Simulation summary

Formula, Space group, Functional, Result
niobium mononitride, #193, DFT (PBE), conventional cell volume 140.2 Å³; number of atoms in the cell 12
HgNa₆O₃, #166, r2SCAN meta-GGA, conventional cell volume (hexagonal axes) 490.2 Å³; number of formula units Z 3; volume per atom 16.34 Å³
ordered Zr₀.₅Hf₀.₅O₂, #115, MACE-MPA-0 (machine-learned potential), conventional cell volume 69.21 Å³; number of atoms in the cell 6; volume per atom 11.54 Å³
Mg2P2Se6, P2, r²SCAN+rVV10, conventional cell volume (Z = 2) 474.4 Å³; volume per atom 23.72 Å³
BaPd₂S₄, #11, HSE06 hybrid DFT, conventional cell volume (14 atoms) 314.0 Å³; volume per atom 22.43 Å³
CCr₄Ga₂N, #164, r2SCAN meta-GGA, conventional cell volume 93.12 Å³; number of atoms in the cell 8; volume per atom 11.64 Å³
niobium diarsenide, #12, MACE-MPA-0 (machine-learned potential), conventional cell volume (Z = 4) 216.9 Å³; volume per atom 18.07 Å³
Ag₄Ca₂Ge₃Sn, #38, r2SCAN meta-GGA, conventional cell volume 428.5 Å³; number of formula units Z 2